First-principles data

monoclinic HfO2 (P21/c), Lu on Hf's site next to Zr on Hf's site | DFT-r2SCAN | pairing energy for Lu<sub>Hf</sub><sup>-</sup> + Zr<sub>Hf</sub><sup>0</sup> -> (Lu<sub>Hf</sub>–Zr<sub>Hf</sub>)<sup>-</sup> (positive = bound): 0.02 eV
I4/mmm Ca4As2O(001) on F-43m InAs(110) | r2SCAN+rVV10 | ideal work of separation: 0.512 J m-2 | shortest nearest-neighbour distance across the interface: 2.94 Å | interfacial dipole energy: -1.36 eV
LaRuIn<sub>4</sub> (Pmma, no. 51) | DFT-r2SCAN | cell volume per atom: 24 Å3/atom
Te<sub>4</sub>O<sub>9</sub> (R-3, no. 148), n-type conduction | HSE06 + SOC | thermoelectric power at 600 K and a carrier density of 1e+18 cm⁻³: -598 μV/K | thermoelectric power at 600 K and a carrier density of 1e+19 cm⁻³: -400 μV/K | thermoelectric power at 600 K and a carrier density of 1e+20 cm⁻³: -210 μV/K | thermoelectric power at 600 K and a carrier density of 1e+21 cm⁻³: -61 μV/K
AgCu<sub>2</sub>SiF<sub>8</sub> (P-1, no. 2) | DFT-HSE06 | max. abs. magnetic moment per Cu atom (within atomic spheres): 0.43 μB
silicon carbide (C2/m, no. 12), -3.6% uniaxial strain along [100] | DFT (LDA) | lowest zone-center optical phonon frequency (negative if imaginary): 210.5 cm^-1
Bi<sub>2</sub>Se<sub>3</sub> (0001)/ThO<sub>2</sub> (111) | r2SCAN+rVV10 with HSE06 band edges | VBO (Bi<sub>2</sub>Se<sub>3</sub> − ThO<sub>2</sub>): 0.975 eV | CBO (Bi<sub>2</sub>Se<sub>3</sub> − ThO<sub>2</sub>): -4.83 eV
CrFeP (Pnma, no. 62) | DFT-r2SCAN | rms displacement of P along the a axis at 298 K: 0.055 Å | r.m.s. amplitude of vibration of phosphorus parallel to the b axis at 298 K: 0.054 Å | square root of the c-axis mean-square displacement (MSD) of P at 298 K: 0.056 Å